Computed values

WC gives the (110) surface of L10 CoNi (P4/mmm) (6.9 Å film) a work function of 4.6 eV.

r2SCAN predicts that the (100) surface of L12 Fe3Pt (Pm-3m) (ending in 2 Fe over FePt) has a work function of 4.4 eV.

r2SCAN gives the (001) face of ScNiCuSi2 (I-4m2) (terminated by a half layer of Sc over Si) a work function of 3.6 eV.

r2SCAN gives the (100) face of Ti3SiN4 (Pm-3m) (terminated by Ti2N2 over TiSiN2) a work function of 2.5 eV.

PBEsol gives the (11-20) face of Rh3Sn4 (R-3m) (10.2 Å film) a work function of 4.5 eV.

r2SCAN predicts that the (110) face of Zr2Cr3Mn (C2/m) (terminated by Zr over Cr) has a work function of 4.0 eV.

r2SCAN gives the (0001) face of YPt2Sn (P63/mmc) (terminated by Pt over Sn) a work function of 4.6 eV.

r2SCAN predicts that the (201) face of MgBeSi2 (P42/nmc) has a work function of 3.6 eV.